Simulation summary

| Compound | Space group | Theory | ΔEf [eV per atom] |
|---|---|---|---|
| MgCdGeSe4 | Imma, #74 | r²SCAN | -0.64 |